Calculated properties

Calculations on FeCr(PO4)2 [R3] with r2SCAN+U yield an elastic modulus c15 of -0.7 GPa.
Calculations on P substituting for Si in orthorhombic SiSeS [Cmmm] (growth conditions most conducive to defect formation) with r2SCAN+rVV10 with HSE06 band edges yield a formation energy with the Fermi level at midgap of 1.00 eV.
With r2SCAN+rVV10, we obtain for triclinic C15H13Br2ClN2O3 [P-1] a m*_DOS (electrons) of 5.4 m_0, an effective density of states in the conduction band at 300 K of 3.1e+20 cm^-3, an energy difference between the first and second conduction bands of 0.18 eV, a mh of 4.7 m_0, an effective hole mass for density of states calculations of 4.4 m_0 and a VB effective density of states at 300 K of 2.3e+20 cm^-3.
Calculations on V2MoMn [P4/mmm] with DFT-r2SCAN yield a total magnetic moment per atom of 0.0 μ_B/atom.
Calculations on electrons in Y2GeTaN5 [Cmc21] with HSE06 with spin–orbit coupling yield a Seebeck coefficient S at T = 300 K and doping concentration 1e+18 cm⁻³ of -404 μV/K, a Seebeck coefficient S at T = 300 K and doping concentration 1e+19 cm⁻³ of -214 μV/K and a Seebeck coefficient S at T = 300 K and doping concentration 1e+20 cm⁻³ of -70 μV/K.
With DFT-r2SCAN, we obtain for hexagonal Ga2RuCa6 [P-62m] (remark: metallic, and in good metals electrons carry most of the heat) a bulk modulus divided by modulus of rigidity of 1.88, a longitudinal elastic wave velocity (vl) of 4.37 km/s, a transverse sound velocity of 2.44 km/s, a vm of 2.71 km/s, a Debye temperature θD of 266 K and a theoretical minimum κL of 0.56 W/(m·K).
With r2SCAN+U+rVV10, we obtain for Tl2CuBrCl3 [Cmmm] a NN Cu–Cl separation of 2.27 Å, a NN Cu–Br separation of 2.73 Å and a NN Tl–Br separation of 3.20 Å.
With DFT-r2SCAN, we obtain for PdIn8Sn2 [C2/m] a 4d orbital population per Pd atom (occupied states) of 9.3, an occupied Pd 4d band centre relative to EF of -3.47 eV, a 5s orbital population per In atom (occupied states) of 1.3, an occupied In 5s band centre relative to EF of -4.94 eV, a 5p orbital population per In atom (occupied states) of 1.7 and an occupied In 5p band centre relative to EF of -3.53 eV.
Calculations on monoclinic C6H8Cl4N4Pd [P21/c] with r2SCAN+rVV10 yield a m*_DOS (electrons) of 2.3 m_0, an effective density of states in the conduction band at 300 K of 8.7e+19 cm^-3, an energy difference between the first and second conduction bands of 0.47 eV, a mh of 9.4 m_0, an effective hole mass for density of states calculations of 9.9 m_0 and a VB effective density of states at 300 K of 7.8e+20 cm^-3.
With r2SCAN+U shifted to the HSE06 gap, we obtain for CoLuO3 perovskite [Pnma] a RI at 589 nm (along a) of 2.51, a refractive index for 589 nm light polarised parallel to the b-axis of 2.46 and a refractive index n in the crystallographic c direction at λ = 589 nm of 2.45.
Calculations on aluminate sodalite WAl6Ca4O16 [I-43m] with DFT-r2SCAN yield an energy above the convex hull of 53 meV/atom, an E_coh per atom of 6.26 eV per atom, a mass density of 3.08 g/cm³ and a formation energy with SOC of -3.172 eV per atom.
With r2SCAN+rVV10, we obtain for monoclinic C3H6ClN3 [P21/c] a hole effective mass mh* at 14° to the [101] axis of 4.8 m_0, a hole effective mass mh* at 12° to the [10−1] axis of 7.6 m_0 and a mh* (∥ b) of 9.3 m_0.
Calculations on S substituting for Cl (site 3 of 3) in a sheet of VNICl3 (16.7% S substitution) with DFT-HSE06 yield a calculated occupied-unoccupied gap of 0.000 eV.
With B3LYP, we obtain for tetragonal BeCd4Te5 [I-4] a high-frequency dielectric constant ε∞ of 7.29, a min. optical phonon freq. (Γ point) of 48 cm⁻¹ and a highest optical phonon frequency for q → 0 including the nonanalytic term of 383 cm⁻¹.
Calculations on orthorhombic AuCs2As [Cmcm] with DFT-HSE06 yield a calculated band gap of 1.5 eV.
With r2SCAN+rVV10, we obtain for ScSe(100) (Fm-3m) on an InGaSb2(001) (P-4m2) [zincblende (100)] substrate a shortest nearest-neighbour distance across the interface of 2.77 Å and an interfacial dipole energy of -1.29 eV.
With DFT-HSE06, we obtain for monoclinic K2CdN12 [C2/m] a high-frequency dielectric constant ε∞ of 2.61, an index of refraction of 1.62, an optical birefringence of 0.448, a sub-bandgap reflectance of 0.056 and a clamped-ion polarisability of 20.0 Å³ per formula unit.
Calculations on tetragonal SnRh6Ta [P4/mmm] with DFT-r2SCAN yield a free-carrier plasma frequency of 4.62 eV, a √⟨v_F²⟩ of 4.78 ×10⁵ m/s, a ρ0λ product of 11.6 ×10⁻¹⁶ Ω m², a minimum plasma frequency of 3.99 eV, a ħω_p (max) of 4.90 eV and a resistivity–mean free path product along the best axis of 10.4 ×10⁻¹⁶ Ω m².
With HSE06 with spin–orbit coupling, we obtain for mobile electrons in triclinic GaS2 [P-1] a Seebeck coefficient S at T = 300 K and doping concentration 1e+18 cm⁻³ of -443 μV/K, a Seebeck coefficient S at T = 300 K and doping concentration 1e+19 cm⁻³ of -254 μV/K, a Seebeck coefficient S at T = 300 K and doping concentration 1e+20 cm⁻³ of -124 μV/K and a Seebeck coefficient S at T = 300 K and doping concentration 1e+21 cm⁻³ of -38 μV/K.
With GW (G0W0 from r2SCAN), we obtain for tetragonal InAgBa2O4 [P4/mmm] a calculated band gap of 3.0 eV.
With r2SCAN shifted to the HSE06 gap, we obtain for rhombohedral InAsF6 [R-3] an optical absorption edge at 1 μm⁻¹ (direct transitions only) of 4.95 eV, a calculated E_onset − Eg of 0.17 eV, an optical absorption edge at 10 μm⁻¹ (direct transitions only) of 4.99 eV, a direct-transition absorption coefficient α(589 nm) of 0.00 per μm and a theoretical maximum power conversion efficiency of a 0.5 μm thick solar cell from direct absorption of 0.0 %.
Calculations on the RhSn2/Ge(001) metal-semiconductor junction with r2SCAN with HSE06 band edges (remark: this method failed its lab check) yield an electron injection barrier of 0.62 eV and a hole injection barrier of 0.03 eV.
Calculations on trigonal Os2BaO6 [P-31m] with DFT-r2SCAN yield a zz component of the Ba electric-field-gradient tensor in its principal axis system of -8.62 ×10²¹ V/m², a quadrupole asymmetry parameter for barium of 0.00, an abs(CQ) for Ba of 49.2 MHz, a Ba NQR frequency ν_NQR (highest line) of 24.6 MHz, a zz component of the O electric-field-gradient tensor in its principal axis system of 4.75 ×10²¹ V/m² and a quadrupole asymmetry parameter for oxygen of 0.63.
With r2SCAN with spin–orbit coupling, we obtain for tetragonal Ir9FeW2 [P4/mmm] a m_orb(W) for M ∥ a of 0.001 μB and a μ_orb of W (spins ∥ c) of -0.006 μB.
Calculations on tetragonal ScB4N5 [I-4] with DFT-PBEsol (remark: doubtful) yield a conduction-band effective mass of 0.79 m_0.
Calculations on rhombohedral PtZnF6 [R-3] with DFT-r2SCAN yield a mean Bader charge on zinc atoms of 1.58 e, a mean Bader charge on platinum atoms of 2.07 e and a mean Bader charge on fluorine atoms of -0.61 e.
Calculations on monoclinic ordered Hf0.75Zr0.25S1.5Se0.5 [C2/m] with vdW-DF (remark: doubtful) yield a conduction-band effective mass of 0.63 m_0.
Calculations on monoclinic SnSr2Te2S2 [P21/m] with r2SCAN with spin–orbit coupling (remark: The undoped crystal's own electrons and holes change the coefficient by 10 μV/K or more up to 10¹⁸ per cm³ at 600 K and up to 10¹⁹ at 900 K, and the second set's often at heavier doping and lower temperature too. Those values, of which some even have their sign reversed, hang on the gap, and on giving electrons and holes the same relaxation time. r2SCAN usually makes a gap too narrow. HSE06 gives these bands a gap of 0.87 eV) yield an intrinsic carrier concentration at 300 K of 4.1e+14 cm^-3, an intrinsic carrier concentration at 600 K of 2.1e+17 cm^-3 and an intrinsic carrier concentration at 900 K of 2.4e+18 cm^-3.
Calculations on tetragonal ScCuOSe (001) [P4/nmm] (top layer half a plane of Cu, then Se, from the bulk band edges) with DFT-r2SCAN yield a surface ionization energy of 5.1 eV.
Calculations on rhombohedral ordered Sc0.4In0.4Ga0.2N [R3m] with TASK yield a calculated band gap of 1.9 eV.
Calculations on orthorhombic MgSrBaAs2 [Cmc21] with r2SCAN+rVV10 yield an elastic modulus c11 of 81.6 GPa, an elastic modulus c12 of 15.8 GPa, an elastic modulus c13 of 27.7 GPa, an elastic modulus c22 of 54.2 GPa, an elastic modulus c23 of 33.9 GPa and an elastic modulus c33 of 70.4 GPa.
Calculations on hexagonal Ta3N [P-6m2] with PET-MAD-S 1.6 (machine-learned potential) yield a lowest q = 0 optical phonon frequency ν_opt (minus sign if imaginary) of -33.43 cm⁻¹.